When Cu3InO7Pb2 (Pmmm) (gap: HSE06) is calculated with r²SCAN, with independent particles, the absorber thickness for OD = 3 at λ = 193 nm is 74 nm, the film n at 193 nm is 1.85 and the thin-film extinction coefficient (k) at λ = 193 nm is 1.45.